DFT results

Within r²SCAN+rVV10 with HSE06 band edges, interstitial Pb in Pb2Ti3O8 (C2/m) (remark: further charges may be stable) is found to have a trap level E<sub>t</sub> − E<sub>v</sub> (2+/4+) of 0.42 eV, a trap depth E<sub>c</sub> − E<sub>t</sub> (2+/4+) of 2.39 eV, a trap level E<sub>t</sub> − E<sub>v</sub> (+/2+) of 1.71 eV and a trap depth E<sub>c</sub> − E<sub>t</sub> (+/2+) of 1.11 eV.

Within r²SCAN with HSE06 band edges, Nb on Zr's site in Ca2ZrTiSi2O10 (P-1) (remark: further charges may be stable) is found to have a trap level E<sub>t</sub> − E<sub>v</sub> (0/+) of 4.12 eV.